DFT results

At the DFT (PBEsol) level, Cs$_2$Rb$_2$KCuSb$_2$ (R-3m, No. 166) shows a unit cell volume (hexagonal axes, Z = 3) of 949.3 Å³.

At the r2SCAN+D3(BJ) level, InB$_3$N$_4$ (C2/m, No. 12) shows a unit cell volume (32 atoms) of 333.0 Å³ and a volume per atom of 10.41 Å³.

According to r2SCAN meta-GGA, TlBSe$_3$ (Cc, No. 9) has a unit cell volume of 503.0 Å³ and a number of formula units Z of 4.

At the DFT (PBEsol) level, Co$_2$Fe (I4/mcm, No. 140) shows a unit-cell volume of 131.8 Å³ and a number of formula units Z of 4.

According to r2SCAN meta-GGA, YGa$_2$Si$_2$ (P-3m1, No. 164) has a unit cell volume of 100.4 Å³ and a number of formula units Z of 1.

At the HSE06 hybrid DFT level, Cd2Zn4STe4Se (Cm) shows a cell volume V (Z = 2) of 680.1 Å³.

At the r2SCAN meta-GGA level, CrPd$_3$Au$_{12}$ (P4/mmm, No. 123) shows a unit cell volume (Z = 1) of 270.2 Å³.

At the r2SCAN meta-GGA level, SrSiV$_2$O$_8$ (P-3, No. 147) shows a volume of the conventional unit cell of 159.9 Å³ and a number of atoms in the cell of 12.

According to HSE06 hybrid DFT, La4Al2O9 (P21/c) has a unit-cell volume of 944.4 Å³, a number of atoms in the cell of 60 and a volume per atom of 15.74 Å³.

At the DFT (PBEsol) level, Zn2As2O7 (C2/m) shows a cell volume V of 261.8 Å³ and a number of formula units Z of 2.

At the r2SCAN+rVV10 level, SnI$_2$ (tin diiodide) (P-3m1, No. 164) shows a cell volume of 121.9 Å³ and a number of formula units Z of 1.

According to r2SCAN meta-GGA, Fe5N (P2/m) has a cell volume V of 265.9 Å³ and a number of atoms in the cell of 24.

According to revPBE, PdBi$_2$ (Pnnm, No. 58) has a unit cell volume of 167.6 Å³ and a number of formula units Z of 2.

At the DFT-LDA level, wurtzite magnesium sulphide (P6$_3$mc, No. 186) shows a volume of the unit cell of 87.38 Å³, a number of formula units Z of 2 and a volume per atom of 21.84 Å³.

At the r2SCAN meta-GGA level, Sc3HfN4 (Cmmm) shows a cell volume (16 atoms) of 182.4 Å³ and a volume per atom of 11.40 Å³.

According to MACE-MPA-0 (machine-learned potential), BaPb$_7$Si$_4$O$_{16}$ (Pm, No. 6) has a volume of the unit cell (28 atoms) of 461.8 Å³.